First-principles data

When La8AsP3S4 (R-3m) is calculated with r²SCAN+rVV10, the interband imaginary permittivity ε″ at 0.5 eV is 2.4, the interband imaginary permittivity ε″ at 0.75 eV is 0.92, the interband imaginary permittivity ε″ at 1 eV is 0.43, the interband imaginary permittivity ε″ at 1.25 eV is 0.24, the interband imaginary permittivity ε″ at 1.5 eV is 0.22 and the interband imaginary permittivity ε″ at 2 eV is 0.70.